BeSiN2 (space group P-4m2); a fit to the RPA's screening (on r2SCAN's bands); reciprocal screening length: 1.49 Å⁻¹